{"formula": "SnGe₃O₈", "sg": "Immm, no. 71", "case": "N-on-O substitution (N_O), Wyckoff 4j, x = 0.5, y = 0, z = 0.31", "xc": "HSE06", "E(0/-1) - E_VBM [eV]": 2.17, "E_CBM - E(0/-1) [eV]": 1.13}
{"formula": "Ca₃SbBO₃", "sg": "P6₃/mmc, no. 194", "case": "Ca vacancy defect (Vac_Ca), crystallographic site 4f, x/a = 1/3, y/b = 2/3, z/c = 0.61", "xc": "r²SCAN with HSE06 band edges", "remark": "further charges may be stable", "E(-1/-2) - E_VBM [eV]": 1.12, "E_CBM - E(-1/-2) [eV]": 1.77}